Computed values

Li3Y3PuSe8 (R-3m, rhombohedral) was studied in r2SCAN+rVV10, where its largest spin moment within a sphere equals 4.18 μB.
Within DFT (r2SCAN), Nb2MnSi2 (C2/m, monoclinic) is found to have a largest spin moment within a sphere of 2.31 μB.
MgMn5Rh6 (Immm, orthorhombic) was studied in DFT (r2SCAN), where its largest spin moment within a sphere equals 3.86 μB.
Within r2SCAN+U, AlW2MoO8 (P2/c, monoclinic) is found to have a largest spin moment within a sphere of 1.67 μB and a best other order less best altermagnet of -29 meV per magnetic atom.
CaMnAs2 (Fmm2, orthorhombic) was studied in DFT (r2SCAN), where its largest spin moment within a sphere equals 3.83 μB, its mean spin splitting in the top 1 eV of filled states equals 0.008 eV, its mean spin splitting in the bottom 1 eV of empty states equals 0.006 eV and its best other order less best altermagnet equals 1.2 meV per magnetic atom.
Within r2SCAN+rVV10, Tl3Mn2PaSe6 (C2/m, monoclinic) is found to have a largest spin moment within a sphere of 4.38 μB.
TlNpO3 (P4/mbm, tetragonal) was studied in r2SCAN+U, where its largest spin moment within a sphere equals 1.76 μB and its best other order less best altermagnet equals -14 meV per magnetic atom.
Within DFT (r2SCAN), ScTi2 (Cmcm, orthorhombic) is found to have a largest spin moment within a sphere of 0.66 μB and a best other order less best altermagnet of -8.1 meV per magnetic atom.